* orthorhombic Zn5AlV2 [#21]: HSE12s volume of the unit cell 246.6 Å³, number of atoms in the cell 16